Simulation summary

We ran r2SCAN+rVV10 on Ta2PdS5 (space group Cmcm) and found that its imaginary part of the interband dielectric function at 3 eV is 9.0 and its imaginary part of the interband dielectric function at 5 eV is 7.2.
When Mg2ZnIn (space group P4/mmm) is calculated with r2SCAN meta-GGA, the imaginary part of the interband dielectric function at 0.5 eV is 48, the imaginary part of the interband dielectric function at 0.75 eV is 23, the imaginary part of the interband dielectric function at 1 eV is 13, the imaginary part of the interband dielectric function at 1.25 eV is 15, the imaginary part of the interband dielectric function at 1.5 eV is 24 and the imaginary part of the interband dielectric function at 2 eV is 31.
When In5Bi3 (space group Cmmm) is calculated with r2SCAN+rVV10, the imaginary part of the interband dielectric function at 0.5 eV is 197, the imaginary part of the interband dielectric function at 0.75 eV is 112, the imaginary part of the interband dielectric function at 1 eV is 74, the imaginary part of the interband dielectric function at 1.25 eV is 53, the imaginary part of the interband dielectric function at 1.5 eV is 36 and the imaginary part of the interband dielectric function at 2 eV is 23.
When Nb2VFe (space group P4/mmm) is calculated with r2SCAN meta-GGA, the imaginary part of the interband dielectric function at 3 eV is 21 and the imaginary part of the interband dielectric function at 5 eV is 15.
We ran r2SCAN meta-GGA on CaPt5As2 (space group Immm) and found that its imaginary part of the interband dielectric function at 3 eV is 11 and its imaginary part of the interband dielectric function at 5 eV is 7.1.
We ran r2SCAN meta-GGA on Hf4MnIr2 (space group R-3m) and found that its imaginary part of the interband dielectric function at 3 eV is 17 and its imaginary part of the interband dielectric function at 5 eV is 10.
We ran r2SCAN meta-GGA on Sc3PtO (space group Cmcm) and found that its imaginary part of the interband dielectric function at 3 eV is 6.1 and its imaginary part of the interband dielectric function at 5 eV is 8.2.
When MoZn2Al (space group P4/mmm) is calculated with r2SCAN meta-GGA, the imaginary part of the interband dielectric function at 3 eV is 13 and the imaginary part of the interband dielectric function at 5 eV is 13.
When LaIrGa4 (space group Cmcm) is calculated with r2SCAN meta-GGA, the imaginary part of the interband dielectric function at 0.5 eV is 59, the imaginary part of the interband dielectric function at 0.75 eV is 57, the imaginary part of the interband dielectric function at 1 eV is 44, the imaginary part of the interband dielectric function at 1.25 eV is 35, the imaginary part of the interband dielectric function at 1.5 eV is 30 and the imaginary part of the interband dielectric function at 2 eV is 21.
We ran r2SCAN meta-GGA on Am2O2Cl (space group P-3m1) and found that its imaginary part of the interband dielectric function at 0.5 eV is 7.2, its imaginary part of the interband dielectric function at 1.5 eV is 0.31 and its imaginary part of the interband dielectric function at 2 eV is 1.2.
We ran r2SCAN meta-GGA on HfTi5Mn4 (space group P4/mmm) and found that its imaginary part of the interband dielectric function at 0.5 eV is 81, its imaginary part of the interband dielectric function at 0.75 eV is 51, its imaginary part of the interband dielectric function at 1 eV is 37, its imaginary part of the interband dielectric function at 1.25 eV is 29, its imaginary part of the interband dielectric function at 1.5 eV is 22 and its imaginary part of the interband dielectric function at 2 eV is 17.
We ran r2SCAN meta-GGA on Nb3Mo2Rh (space group Cmmm) and found that its imaginary part of the interband dielectric function at 0.5 eV is 105, its imaginary part of the interband dielectric function at 0.75 eV is 70, its imaginary part of the interband dielectric function at 1 eV is 61, its imaginary part of the interband dielectric function at 1.25 eV is 56, its imaginary part of the interband dielectric function at 1.5 eV is 59 and its imaginary part of the interband dielectric function at 2 eV is 39.